Computed values

PET-OMAD-S (machine-learned potential) run on orthorhombic plumbous chloride finished: unit cell volume (Z = 4) = 312.7 Å³
GGA-PBEsol run on CsNiV3O9 (P-6c2) finished: unit-cell volume (Z = 2) = 446.6 Å³
r2SCAN+U+rVV10 run on BaNi3Co2O10 (Cmcm) finished: unit cell volume = 830.1 Å³, number of formula units Z = 4
r2SCAN meta-GGA run on MgCd2ZnO4 (Pm) finished: unit-cell volume (8 atoms) = 111.8 Å³
GGA-PBEsol run on Mn2Co4ZnIn (P4/mmm) finished: cell volume V = 95.03 Å³, number of atoms in the cell = 8
AM05 run on TiWCu (P4/nmm) finished: unit cell volume = 85.35 Å³, number of formula units Z = 2
PET-OMAD-S (machine-learned potential) run on Ruddlesden-Popper Sr2SnO4 (I4/mmm) finished: cell volume = 206.1 Å³, number of formula units Z = 2
r2SCAN meta-GGA run on LiInF4 (P312) finished: unit cell volume (18 atoms) = 229.7 Å³
r2SCAN meta-GGA run on HfNb2WC3 (R3m) finished: volume of the conventional unit cell (hexagonal axes, Z = 3) = 261.7 Å³
HSE06 hybrid DFT run on In2B2PSb3 (P3m1) finished: unit-cell volume (Z = 1) = 188.2 Å³
HISS+SOC run on La2O2ClI (P4mm) finished: unit cell volume = 138.5 Å³, number of atoms in the cell = 6, volume per atom = 23.09 Å³
GGA-PBEsol run on Cu2InFeSe4 (I-42m) finished: conventional cell volume (16 atoms) = 353.0 Å³
r2SCAN+rVV10 run on NbVMn2 (Fm-3m) finished: unit cell volume (Z = 4) = 207.0 Å³
GGA-PBEsol run on Co2Cu (P-3m1) finished: cell volume (Z = 1) = 32.12 Å³
PET-OMat-S (machine-learned potential) run on LaYPd2 (P4/mmm) finished: conventional cell volume = 93.19 Å³, number of atoms in the cell = 4, volume per atom = 23.30 Å³
PET-MAD-S 1.6 (machine-learned potential) run on Tl4Al4P4SbAs3 (P3m1) finished: unit-cell volume (16 atoms) = 414.4 Å³, volume per atom = 25.90 Å³